First-principles data

* Pa(HPO3)2 (P-3m1): r²SCAN+rVV10 size of the spin moment per protactinium atom with spin-orbit interaction included 0.75 μ_B, net spin magnetisation including spin-orbit coupling 0.94 μB per formula unit